| Compound | Space group | System | Functional | Result |
|---|---|---|---|---|
| SiGe | P3m1 | external pressure of 6 GPa | Tersoff (force field) | lowest optical phonon at the zone centre (negative if imaginary) 71.90 cm⁻¹ |
| ZnMnSn | P4/nmm | on the lattice of MgMnSn | hybrid DFT (HSE06) | lowest optical phonon at the zone centre (negative if imaginary) 56.88 cm⁻¹ |
| Fr2TlGaCl6 | Fm-3m | constrained to the Fr2TlInCl6 lattice | hybrid DFT (HSE06) | lowest optical phonon at the zone centre (negative if imaginary) 17.38 cm⁻¹ |
| Ag2HfCl6 | R-3 | - | DFT (PBEsol) | lowest optical phonon at the zone centre (negative if imaginary) 34.90 cm⁻¹; mean electronic relative permittivity 4.181; long-wavelength refractive index (mean over directions) 2.045; birefringence (extraordinary less ordinary index) 0.059 |
| KLaSe2 | R-3m | - | DFT (r2SCAN) | lowest optical phonon at the zone centre (negative if imaginary) 92.96 cm⁻¹ |
| Al4NAsSb2 | R3m | - | DFT (r2SCAN) | lowest optical phonon at the zone centre (negative if imaginary) -109.9 cm⁻¹ |
| CdO | Fm-3m | -0.8% biaxial strain in the (001) plane | PET-OMAD-S (machine-learned potential) | lowest optical phonon at the zone centre (negative if imaginary) 240.1 cm⁻¹ |
| CaB2TiO6 | R-3c | - | DFT (r2SCAN) | lowest optical phonon at the zone centre (negative if imaginary) 68.18 cm⁻¹ |
| GaAl3P2Sb2 | R3m | [11-20]–[1-100] shear strain: +1.2% | GAM | lowest optical phonon at the zone centre (negative if imaginary) 49.58 cm⁻¹ |
| SnBi4Se7 | P-3m1 | - | rVV10 | lowest optical phonon at the zone centre (negative if imaginary) 17.80 cm⁻¹ |
| BaAgZn2 | R-3m | - | PET-OMAD-S (machine-learned potential) | lowest optical phonon at the zone centre (negative if imaginary) 49.45 cm⁻¹ |
| MgCd4O5 | I4/m | - | DFT (PBEsol) | lowest optical phonon at the zone centre (negative if imaginary) 107.8 cm⁻¹ |
| ScPd5As | P4/mmm | - | hybrid DFT (HSE06) | lowest optical phonon at the zone centre (negative if imaginary) 96.64 cm⁻¹ |
| Ga4AsBi3 | R3m | - | DFT (r2SCAN) | lowest optical phonon at the zone centre (negative if imaginary) 28.64 cm⁻¹ |
| SrZn5 | P6/mmm | - | hybrid DFT (HSE06) | lowest optical phonon at the zone centre (negative if imaginary) 88.57 cm⁻¹ |
| K2NaTa3O9 | P-3m1 | - | MACE-MPA-0 (machine-learned potential) | lowest optical phonon at the zone centre (negative if imaginary) -31.56 cm⁻¹ |